Simulation summary

DFT (r2SCAN) gives aluminum antimonate (AlSbO₄) (I4₁md, No. 109) a cell volume V (24 atoms) of 245.3 Å³. PET-MAD-S 1.6 (machine-learned potential) gives Sn7C6Si (R3m) a cell volume V (hexagonal axes, 42 atoms) of 784.5 Å³.